1. Mg2Pd5GaSi2 in No. 127: r2SCAN DOS at the Fermi level 0.31 per eV per atom
2. Hf2Ti4In2C in Immm: r2SCAN DOS at the Fermi level 0.60 per eV per atom
3. Ti8Mo2Rh in No. 12: r2SCAN DOS at the Fermi level 0.98 per eV per atom
4. VRh6Ge in No. 123: r2SCAN DOS at the Fermi level 0.62 per eV per atom
5. Ca2RhIrO6 in No. 12: r2SCAN DOS at the Fermi level 0.23 per eV per atom
6. Ti2VPt5 in No. 72: r2SCAN DOS at the Fermi level 0.64 per eV per atom
7. FeTeSe in No. 31: r2SCAN DOS at the Fermi level 0.29 per eV per atom
8. Y6Ni2Cu in No. 71: r2SCAN DOS at the Fermi level 0.87 per eV per atom
9. Ca3Zn4Ge4 in Immm: r2SCAN DOS at the Fermi level 0.15 per eV per atom
10. LaIrPdAs2 in No. 129: r2SCAN DOS at the Fermi level 0.38 per eV per atom
11. Nb3Te in No. 223: r2SCAN DOS at the Fermi level 0.51 per eV per atom
12. Li5Mg2Ag5 in No. 12: r2SCAN DOS at the Fermi level 0.29 per eV per atom
13. Ba2RhGa3 in No. 194: r2SCAN DOS at the Fermi level 0.61 per eV per atom
14. NaCuTiSeS2 in No. 63: r2SCAN DOS at the Fermi level 0.14 per eV per atom
15. Ba3Pt4Ga4 in No. 63: r2SCAN DOS at the Fermi level 0.41 per eV per atom
16. ZrTa5C6 in No. 12: r2SCAN DOS at the Fermi level 0.30 per eV per atom